{"compound": "CoErGe2", "space_group": "Cmcm, #63", "method": "DFT (r2SCAN)", "interband imaginary permittivity ε″ at 0.5 eV": 41, "interband imaginary permittivity ε″ at 0.75 eV": 28, "interband imaginary permittivity ε″ at 1 eV": 20, "interband imaginary permittivity ε″ at 1.25 eV": 16, "interband imaginary permittivity ε″ at 1.5 eV": 16, "interband imaginary permittivity ε″ at 2 eV": 11}
{"compound": "As2FeTi3", "space_group": "P-4m2, #115", "method": "DFT (r2SCAN)", "largest atomic magnetic moment [μB]": 2.34, "μ_0M [T]": 0.00, "absolute value of the spin polarization at E_F [%]": 0.00, "energy change from FM to the most stable non-FM ordering [meV per magnetic atom]": -74}
{"compound": "Bi2S4Zn", "space_group": "C2/m, #12", "method": "DFT (r2SCAN)", "remark": "has imaginary modes", "ε_∞": 9.92, "RI": 3.15, "refractive index anisotropy (Δn)": 0.500, "sub-gap reflectivity R": 0.268, "electronic polarizability α_e [Å³ per formula unit]": 29.8, "highest polar longitudinal optical phonon frequency [cm⁻¹]": 343}
{"compound": "Ir3La2MgSn4", "space_group": "P-4m2, #115", "method": "DFT (r2SCAN)", "mean Bader atomic volume of lanthanum [Å^3]": 22.9, "mean Bader atomic volume of magnesium [Å^3]": 6.5, "mean Bader atomic volume of iridium [Å^3]": 27.5, "mean Bader atomic volume of tin [Å^3]": 23.2}
{"compound": "ordered Cs0.5K0.5Si", "space_group": "I41/acd, #142", "method": "r2SCAN+rVV10", "bulk modulus K [GPa]": 19}
{"compound": "Nb2Co2InSb", "space_group": "I-42d", "method": "HSE06 with spin–orbit coupling", "intrinsic a-axis conductivity per unit relaxation time (σ_a/τ) at T = 600 K [×10¹⁸ per Ω m s]": 0.0013, "intrinsic a-axis conductivity per unit relaxation time (σ_a/τ) at T = 900 K [×10¹⁸ per Ω m s]": 0.045, "intrinsic c-axis conductivity per unit relaxation time (σ_c/τ) at T = 600 K [×10¹⁸ per Ω m s]": 0.00050, "intrinsic c-axis conductivity per unit relaxation time (σ_c/τ) at T = 900 K [×10¹⁸ per Ω m s]": 0.019}
{"compound": "YAg(110) (Pm-3m)/Sr2ZnN2(001) (I4/mmm) interface", "method": "r2SCAN+rVV10 with HSE06 band edges", "remark": "this method failed a lab check: a barrier's change between two metals on one substrate", "Schottky barrier height for electrons [eV]": 0.07, "Schottky barrier height for holes [eV]": 1.55}
{"compound": "Co7Ni2Rh", "space_group": "P3m1, #156", "method": "SevenNet-l3i5 (machine-learned potential)", "atomic volume [Å³/atom]": 11.3}
{"compound": "HPRbS3", "space_group": "C2/m, #12", "method": "hybrid DFT (HSE06)", "theoretical direct band gap [eV]": 3.43, "theoretical band gap in the presence of spin-orbit coupling [eV]": 3.36}
{"compound": "AlC2Ru6Zr", "space_group": "Fm-3m, #225", "method": "hybrid DFT (HSE06)", "mass per unit volume [g/cm3]": 9.66, "decomposition energy ΔE_d (compound minus competing phases) [meV per atom]": 63}
{"compound": "In0.489Al0.511As", "space_group": "F-43m, #216", "system": "chemically disordered alloy", "method": "r2SCAN+rVV10", "ΔE_mix [meV per atom]": 10.8, "regular solution parameter Ω [eV per shared site]": 0.087, "mass per unit volume [g/cm3]": 4.78, "(V − V_Vegard)/V_Vegard [%]": -0.4}
{"compound": "AuBiSrTe3", "space_group": "P21/m, #11", "method": "r2SCAN+rVV10", "hole effective mass along the b axis [m₀]": 0.25, "hole effective mass along the a axis [m₀]": 3.2, "hole effective mass perpendicular to the ab plane [m₀]": 48}